DFT results

Sc5Nb5Si8 (space group P-1, no. 2) by DFT-PBE => volume of the conventional unit cell 309.1 Å³, number of atoms in the cell 18
CoUI6 (space group P-1, no. 2) by r2SCAN+U+rVV10 => cell volume V (Z = 1) 318.0 Å³, volume per atom 39.75 Å³
TlSnSe3 (space group P-31m, no. 162) by DFT (LDA) => cell volume V 270.4 Å³, number of formula units Z 2
Th2SnPo (space group R3m, no. 160) by DFT (r2SCAN) => conventional cell volume (hexagonal axes) 409.2 Å³, number of formula units Z 3
TaO2At (space group Cmcm) by r2SCAN+rVV10 => unit cell volume 315.7 Å³, number of atoms in the cell 16
AgOF2 (space group C2, no. 5) by r2SCAN+rVV10 => unit-cell volume (16 atoms) 262.7 Å³
Ba6Ir5Te16 (space group C2/m, no. 12) by DFT (r2SCAN) => unit-cell volume (54 atoms) 1796 Å³, volume per atom 33.25 Å³
Ag2CdSnSe2S2 (space group P21, no. 4) by r2SCAN+rVV10 => volume of the unit cell (Z = 2) 412.5 Å³